According to r²SCAN+U, tetragonal InGeWO6 (space group P42nm) (300 K) has a κL ∥ a (within one 100 nm grain) of 9.1 W m⁻¹ K⁻¹, an intragranular κ_lat along the b axis (grain size 100 nm) of 9.1 W m⁻¹ K⁻¹ and a κL along c in a single 100 nm grain of 8.0 W m⁻¹ K⁻¹.
According to MACE-MPA-0 (machine-learned potential), orthorhombic Ag-Cu-Au compound Ag5Cu2Au (space group Amm2) has a Voigt–Reuss–Hill shear modulus of 25.59 GPa, an aggregate Young's modulus Y (VRH) of 70.36 GPa, a Γ-point frequency of the computational cell's topmost phonon branch of 182.9 cm⁻¹, an energy relative to the Pmm2 ordering of 18.14 meV atom⁻¹, a Poisson's ratio (Voigt–Reuss–Hill average) of 0.375 and a polycrystalline longitudinal elastic wave velocity vl of 3.447 km s⁻¹.
According to DFT (r2SCAN), La2Ir3Ge5 (space group Ibam) has a bare Drude plasma energy of 2.44 eV, a minimum unscreened ħω_p over polarizations of 2.32 eV, a lowest-energy plasmon of 16.45 eV, a total solar absorptance of an opaque surface of 50 %, a daylight transmittance of a 10 nm film of 29 % and a bandwidth of hyperbolic dispersion of 0.00 eV.
According to r²SCAN with HSE06 band edges, a S vacancy in trigonal barium copper tin sulfide BaCu2SnS4 (space group P3121) (Wyckoff position 6c at (0.06, 0.56, 0.05), growth conditions giving the defect its lowest formation energy) (remark: further charges may be stable) has a defect formation enthalpy with the Fermi energy at midgap of 0.90 eV.